First-principles data

Rb2PaNp2S6 [C2/m, monoclinic] was studied in r2SCAN+rVV10, where its cohesion energy equals 5.27 eV/atom, its volumetric mass density equals 5.24 g/cm³ and its ΔHf (incl. SOC) equals -1.884 eV/atom.
the In2Se3-tet/HgI2 vdW heterojunction was studied in HSE06 with r2SCAN's spin-orbit shift, where its theoretical Eg(HgI2) equals 2.56 eV and its theoretical Eg(In2Se3-tet) equals 1.50 eV.
Within r2SCAN meta-GGA, La2Pd2Pt4Si [I4/mmm, tetragonal] is found to have an average partial charge on lanthanum by Bader partitioning of 1.68 e, an average partial charge on palladium by Bader partitioning of -0.45 e, an average partial charge on platinum by Bader partitioning of -0.98 e and an average partial charge on silicon by Bader partitioning of 1.44 e.
Within r2SCAN meta-GGA, Na2ZnSe2 [Ibam] is found to have a density of states effective mass for electrons of 0.22 m_0, an effective density of states in the conduction band at 300 K of 2.5e+18 cm⁻³, an energy distance from the lowest conduction band to the next of 1.23 eV, a hole effective mass mp* of 1.4 m_0, a hole DOS effective mass of 2.3 m_0 and an effective density of states at the valence band edge at 300 K of 9e+19 cm⁻³.
ScPtSi [P-62m, hexagonal] was studied in r2SCAN meta-GGA, where its volumetric mass density equals 9.16 g/cm³, its E_compound − E_competing phases equals 53 meV atom⁻¹, its cohesion energy equals 6.01 eV/atom and its N(EF) equals 0.39 per eV per atom.
Within r2SCAN meta-GGA, Zr6MnTe2 [P-62m] is found to have a magnetic moment of 0.3 Bohr magnetons per atom.
Ni7Cu3 [C2/m] was studied in DFT (PBEsol), where its elastic shear modulus equals 89 GPa and its Young's modulus E equals 233 GPa.
Within r2SCAN meta-GGA, Ta3Cr3N [Fd-3m, cubic] is found to have a Ta RMS displacement per axis at 298 K of 0.053 Å, a Cr RMS displacement per axis at 298 K of 0.059 Å and a N RMS displacement per axis at 298 K of 0.058 Å.
CaTaNi10 [Pmmm, orthorhombic] was studied in r2SCAN meta-GGA, where its atomic volume equals 13 Å³ per atom.
K3GdF6 [P21/c, monoclinic] was studied in HSEsol, where its spin magnetic moment of Gd equals 6.83 μB.
Within r2SCAN meta-GGA, CaNiIn5 [P4/mmm, tetragonal] is found to have a zz component of the Ca electric-field-gradient tensor in its principal axis system of 0.52 ×10²¹ V/m², a Ca quadrupolar asymmetry parameter ηQ of 0.00, a Ca quadrupolar coupling magnitude of 0.509 MHz, a highest-frequency Ca NQR line of 0.109 MHz, a zz component of the Ni electric-field-gradient tensor in its principal axis system of -0.83 ×10²¹ V/m² and a Ni quadrupolar asymmetry parameter ηQ of 0.00.
LuIn3GaN5 [R3m] was studied in HSE06 hybrid DFT, where its lowest ω_opt(Γ) (< 0 if imaginary) equals 46.06 cm^-1.
trigonal SrMg2N2 (0001) deposited on triclinic In4Sn3O12 (01-1) was studied in r2SCAN+rVV10 with HSE06 band edges, where its valence band offset (SrMg2N2 relative to In4Sn3O12) equals 2.39 eV and its conduction band offset (SrMg2N2 relative to In4Sn3O12) equals 2.55 eV.
A neutral V_C center in B6C [R-3m, rhombohedral] (C-rich) was studied in r2SCAN meta-GGA, where its E_form equals 1.6 eV.
A sheet of ZrS3 [P21/m] (1 layer) was studied in r2SCAN+D3(BJ), where its cleavage energy Ecl equals 0.4 J/m².
Sr2SnO2Se2 [C2/m] was studied in r2SCAN meta-GGA, where its root-mean-square displacement of strontium atoms along a at 298 K equals 0.099 Å, its rms displacement u_rms of Sr along [010] at T = 298 K equals 0.094 Å, its rms displacement of Sr along c at 298 K equals 0.099 Å, its root-mean-square displacement of tin atoms along a at 298 K equals 0.071 Å, its rms displacement u_rms of Sn along [010] at T = 298 K equals 0.095 Å and its rms displacement of Sn along c at 298 K equals 0.100 Å.
Within PBEsol on HSE06 bands with spin–orbit coupling, AlTe [R-3m] (+1.5% biaxial strain in the (0001) plane) is found to have a mean mobility of electrons over crystal directions at 300 K of 87.10 cm²/Vs, a mean electron mobility in the plane of strain at 300 K of 86.56 cm²/Vs, a mobility of electrons along the normal to the strained plane at T = 300 K of 88.19 cm²/Vs, an isotropically averaged hole mobility (T = 300 K) of 222.9 cm²/Vs, a mean in-plane hole mobility at 300 K (plane of strain) of 111.6 cm²/Vs and a μh (300 K, perpendicular to the strained plane) of 445.5 cm²/Vs.
Within r2SCAN meta-GGA, Ta6MnAl [Pm-3, cubic] is found to have an unscreened intraband plasma energy of 3.17 eV, an energy of the lowest-lying plasmon of 20.54 eV, a plasmonic FOM (−Re ε/Im ε) at 633 nm of 0.23, a solar absorptance αs (opaque) of 35 %, a visible light transmittance of a 10 nm film of 16 % and an absorptive part ε2 of the interband dielectric function averaged from 800 to 2500 nm of 63.
Within HSE06 hybrid DFT, Se on Ga's site in Ga5As3Se3 [Pmm2] (site 2h at 0.5 0.17 0.5) (remark: further charges may be stable) is found to have a (+/3+) transition level above the valence band of 0.11 eV, a (+/3+) transition level below the conduction band of 1.36 eV, a (0/+) donor level above the valence band of 0.55 eV, a (0/+) donor level below the conduction band of 0.92 eV, a (-/0) acceptor level above the valence band of 0.61 eV and a (-/0) acceptor level below the conduction band of 0.86 eV.
Within r2SCAN+rVV10, C14H18Br2N2O2 [P21/c, monoclinic] is found to have a zz component of the O electric-field-gradient tensor in its principal axis system of -15.6 ×10²¹ V/m², an O quadrupolar asymmetry parameter ηQ of 0.21, an O quadrupolar coupling magnitude of 9.65 MHz, a highest-frequency O NQR line of 2.87 MHz, a zz component of the N electric-field-gradient tensor in its principal axis system of -6.94 ×10²¹ V/m² and a N quadrupolar asymmetry parameter ηQ of 0.36.
Within r2SCAN meta-GGA, Ca2ScIrO6 [P21/c, monoclinic] is found to have a local magnetic moment on Ir of 0.84 μB.
Within r2SCAN meta-GGA, Ag8Ni [I4/mmm, tetragonal] is found to have a DOS near EF (about ±0.2 eV) of 0.316 states/eV per atom.
Rh6In2C [Fm-3m, cubic] was studied in r2SCAN meta-GGA, where its first-neighbor distance r(Rh–C) equals 2.03 Å and its first-neighbor distance r(Rh–In) equals 2.82 Å.
Within HSE06 hybrid DFT, N on O's site next to interstitial H in rutile SnO2 [P42/mnm] (remark: N_O–H_i(+5) may not be converged; the host may rearrange around N_O–H_i(+5); shallow levels aren't counted) is found to have a most positive stable net charge of 5 e.